trigonal Zn3Si4H4Br6 (P-3m1, No. 164) was studied in r2SCAN+rVV10 with independent particles and HSE06's gap, at 589 nm, where its birefringence at 589 nm, if that lies below the direct gap equals 0.339 and its refractive index at 589 nm, if that lies below the direct gap equals 2.27. Within r2SCAN+rVV10, hexagonal LaPdSb (P63/mmc, No. 194) is found to have a plasma frequency of 1.42 eV, a rms Fermi velocity of 3.09 ×10⁵ m/s, a resistivity times mean free path of 103 ×10⁻¹⁶ Ω m², a lowest plasma frequency of 1.14 eV, a highest plasma frequency of 1.54 eV and a resistivity times mean free path along best axis of 87.4 ×10⁻¹⁶ Ω m². Within DFT (r2SCAN), orthorhombic TiV2MoN2 (Imm2, No. 44) is found to have a density of states within about 0.4 eV of the Fermi level of 0.620 states/eV per atom. Within PET-OMat-S (machine-learned potential), triclinic MgGa2Se3Te (P1, No. 1) (P1 atomic arrangement with 42% mixed pairs) is found to have a volume of 28.2 Å³/atom. tetragonal BaWO4 (001) with a B2 YAg (100) overlayer was studied in r2SCAN+rVV10, where its shortest distance across equals 2.19 Å and its interface dipole equals 0.948 eV. trigonal Ba3CeRe2N8 (P-3m1, No. 164) was studied in DFT (r2SCAN), where its gap slope with pressure equals 32.9 meV/GPa, its computed gap slope with log volume equals -2.81 eV, its computed least direct gap slope with log volume equals -3.17 eV and its hydrostatic bulk modulus equals 85.5 GPa. monoclinic MgZn2InGaO6 (Pm, No. 6) ((001) biaxial strain, ε = +1%) was studied in PBE0@PBE (remark: doubtful: the step to a band edge, which was taken from another method's bands, may not hold here), where its computed band gap equals 3.38 eV. Within DFT-PBEsol, tetragonal Cd3SnSe4 (I-42m, No. 121) (constrained to the Cd3ZnSe4 lattice) is found to have a lowest optical phonon at the zone centre (negative if imaginary) of -47.42 cm⁻¹. The (001) surface of Sc6S5 (C2/m) (ending in half a plane of S over 3 Sc) was studied in DFT (r2SCAN), where its tensile surface stress averaged over directions equals 1.4 N/m. Within DFT (r2SCAN), the (101) surface of SrIrIn4 (Pmma) (ending in half a plane of In over Sr) is found to have a surface energy of 0.89 J/m2. Within DFT (r2SCAN), hexagonal CuAuGa2O4 (P-6m2, No. 187) is found to have a bulk modulus of 177 GPa. rhombohedral K3Au3As2 (R-3m, No. 166) was studied in r2SCAN+rVV10, where its highest phonon frequency equals 240 cm-1, its highest longitudinal phonon frequency at gamma equals 240 cm-1, its mean phonon frequency equals 105 cm-1, its Debye temperature of the mean phonon frequency equals 202 K, its widest phonon gap equals 25 cm-1 and its zero point energy equals 19.6 meV/atom.